Computed values

Within r²SCAN, Fe2Ge2Yb (space group I4/mmm, no. 139) is found to have a magnetic moment of 1.03 μB/atom. Within r²SCAN, B6O (space group Cmcm) (at 600 K) is found to have a median free path (heat carriers) of 130 nm, a median speed (heat carriers) of 8.1 km/s and a median lifetime (heat carriers) of 14 ps. Within r2SCAN+rVV10, CuSnTe2 (space group P2/m) is found to have a mean interband ε2 from 800 to 2500 nm of 19. Mo3Se4Te4W (space group P3m1, no. 156) was studied in r2SCAN+rVV10 and r2SCAN, where its hole Frohlich coupling equals 0.082, its hole polaron binding equals 2.6 meV and its hole polaron mass equals 1.3 m_e. orthorhombic MnNiSi was studied in PBEsol, where its current weighted mean free path at 300 K equals 14 nm and its currents spin polarisation towards the majority equals 82 %. Ho7FeI12 (space group R-3) was studied in r2SCAN+rVV10 (remark: 4f moments left out; the magnetic order is undecided), where its largest atomic moment equals 0.52 μB, its magnetisation equals 0.02 T and its lead of parallel spins over the best other order equals 0.0 meV per magnetic atom. Within r2SCAN+D3(BJ)-ATM, AlCuPt2 (space group Pmmm, no. 47) is found to have a density of states within about 0.2 eV of the Fermi level of 0.223 states/eV per atom, a mean Fermi velocity of 8.929 10⁵ m/s and an energy relative to the P4/mmm structure of 10.82 meV/atom. Within r²SCAN, ScWFe4 (space group F-43m) is found to have a magnetic moment of 1.32 μB/atom.